DFT results

formula & space group & theory & remark & result \\
\hline
rhombohedral YRhSi$_2$ & R$\bar{3}$m & r2SCAN meta-GGA & - & elastic stiffness C11 250 GPa; elastic stiffness C12 152 GPa; elastic stiffness C13 67.5 GPa; elastic stiffness C33 172 GPa; elastic stiffness C44 63.5 GPa; elastic stiffness C14 37.1 GPa \\
tetragonal HfTiZnIn & P4mm & r2SCAN meta-GGA & - & elastic stiffness C11 177 GPa; elastic stiffness C12 64.3 GPa; elastic stiffness C13 79.8 GPa; elastic stiffness C33 160 GPa; elastic stiffness C44 83.8 GPa; elastic stiffness C66 48.1 GPa \\
monoclinic Ba$_2$PdTeO$_6$ & C2/m & r2SCAN meta-GGA & - & elastic stiffness C11 149 GPa; elastic stiffness C12 72.2 GPa; elastic stiffness C13 80.1 GPa; elastic stiffness C22 158 GPa; elastic stiffness C23 71.3 GPa; elastic stiffness C33 186 GPa \\
monoclinic CaY$_5$Bi$_6$ & C2/m & r2SCAN+rVV10 & - & elastic stiffness C11 93.3 GPa; elastic stiffness C12 30.2 GPa; elastic stiffness C13 43.6 GPa; elastic stiffness C22 93.5 GPa; elastic stiffness C23 43.4 GPa; elastic stiffness C33 80.0 GPa \\
monoclinic LaPdSn$_2$ & P2$_1$/m & r2SCAN meta-GGA & - & elastic stiffness C44 40.9 GPa; elastic stiffness C55 33.6 GPa; elastic stiffness C66 35.8 GPa; elastic stiffness C15 -6.8 GPa; elastic stiffness C25 9.1 GPa; elastic stiffness C35 -2.7 GPa \\
rhombohedral Y$_8$SiAs$_3$Te$_4$ & R$\bar{3}$m & r2SCAN+rVV10 & - & elastic stiffness C11 134 GPa; elastic stiffness C12 35.6 GPa; elastic stiffness C13 50.4 GPa; elastic stiffness C33 117 GPa; elastic stiffness C44 61.4 GPa; elastic stiffness C14 -20.8 GPa \\
monoclinic Tl$_4$S$_3$ & P2$_1$/c & r2SCAN+rVV10 & - & elastic stiffness C46 -0.6 GPa \\
cubic Sc$_{12}$Cu$_6$In & Im$\bar{3}$ & r2SCAN meta-GGA & - & elastic stiffness C11 122 GPa; elastic stiffness C12 54.0 GPa; elastic stiffness C44 39.3 GPa \\
triclinic C$_9$H$_{15}$BN$_8$ & P$\bar{1}$ & r2SCAN+rVV10 & - & elastic stiffness C11 19.7 GPa; elastic stiffness C12 7.4 GPa; elastic stiffness C13 5.7 GPa; elastic stiffness C22 24.8 GPa; elastic stiffness C23 11.7 GPa; elastic stiffness C33 26.0 GPa \\
B4Co4Dy & P42/nmc & r2SCAN meta-GGA & - & elastic stiffness C11 429 GPa; elastic stiffness C12 161 GPa; elastic stiffness C13 117 GPa; elastic stiffness C33 486 GPa; elastic stiffness C44 78.5 GPa; elastic stiffness C66 152 GPa \\
BaMn2PN & Cmcm & r2SCAN meta-GGA & elastically unstable & elastic stiffness C44 -1.0 GPa; elastic stiffness C55 64.2 GPa; elastic stiffness C66 -16.0 GPa \\
triclinic PtVS$_4$ & P1 & r2SCAN+rVV10 & - & elastic stiffness C44 7.7 GPa; elastic stiffness C55 10.0 GPa; elastic stiffness C66 48.6 GPa; elastic stiffness C14 0.5 GPa; elastic stiffness C15 -0.2 GPa; elastic stiffness C16 0.8 GPa \\
C3H10Cu2N14 & P-1 & r2SCAN+rVV10 & - & elastic stiffness C24 0.1 GPa; elastic stiffness C25 -1.2 GPa; elastic stiffness C26 -1.5 GPa; elastic stiffness C34 2.9 GPa; elastic stiffness C35 -1.2 GPa; elastic stiffness C36 -0.6 GPa \\
InTe & C2/m & r2SCAN+rVV10 & - & elastic stiffness C46 -11.9 GPa \\
orthorhombic Y$_3$Rh$_2$Si$_2$ & Pbcm & r2SCAN meta-GGA & - & elastic stiffness C11 129 GPa; elastic stiffness C12 67.7 GPa; elastic stiffness C13 80.5 GPa; elastic stiffness C22 161 GPa; elastic stiffness C23 82.6 GPa; elastic stiffness C33 176 GPa \\
monoclinic Sc$_3$Pt$_3$Al$_8$ & C2/m & r2SCAN meta-GGA & - & elastic stiffness C44 75.6 GPa; elastic stiffness C55 30.2 GPa; elastic stiffness C66 65.3 GPa; elastic stiffness C15 -25.9 GPa; elastic stiffness C25 -14.8 GPa; elastic stiffness C35 3.0 GPa \\
Sr2Zn3Ga5 & Ibam & r2SCAN meta-GGA & - & elastic stiffness C44 48.2 GPa; elastic stiffness C55 43.3 GPa; elastic stiffness C66 42.8 GPa \\
tetragonal SrAgF$_4$ & I4/mcm & r2SCAN meta-GGA & - & elastic stiffness C11 92.2 GPa; elastic stiffness C12 49.6 GPa; elastic stiffness C13 52.1 GPa; elastic stiffness C33 118 GPa; elastic stiffness C44 27.4 GPa; elastic stiffness C66 30.6 GPa \\
orthorhombic Ta$_2$C & Pbcn & r2SCAN meta-GGA & - & elastic stiffness C11 501 GPa; elastic stiffness C12 199 GPa; elastic stiffness C13 161 GPa; elastic stiffness C22 438 GPa; elastic stiffness C23 201 GPa; elastic stiffness C33 474 GPa \\
monoclinic Sc$_3$Zr$_2$Co$_2$ & C2/m & r2SCAN meta-GGA & - & elastic stiffness C11 130 GPa; elastic stiffness C12 56.2 GPa; elastic stiffness C13 57.0 GPa; elastic stiffness C22 138 GPa; elastic stiffness C23 49.6 GPa; elastic stiffness C33 137 GPa \\
monoclinic Ti$_8$GaGe$_2$ & C2/m & r2SCAN meta-GGA & - & elastic stiffness C46 10.3 GPa \\
tetragonal Ca$_2$Ni$_4$RhGe$_3$ & P$\bar{4}$m2 & r2SCAN meta-GGA & - & elastic stiffness C11 163 GPa; elastic stiffness C12 64.2 GPa; elastic stiffness C13 107 GPa; elastic stiffness C33 168 GPa; elastic stiffness C44 48.4 GPa; elastic stiffness C66 31.5 GPa \\
orthorhombic YMgCo$_2$Ni$_2$ & Imm2 & r2SCAN meta-GGA & - & elastic stiffness C11 217 GPa; elastic stiffness C12 59.4 GPa; elastic stiffness C13 116 GPa; elastic stiffness C22 195 GPa; elastic stiffness C23 88.5 GPa; elastic stiffness C33 159 GPa \\
orthorhombic AsOF & Pna2$_1$ & r2SCAN+rVV10 & - & elastic stiffness C44 16.0 GPa; elastic stiffness C55 4.0 GPa; elastic stiffness C66 12.9 GPa \\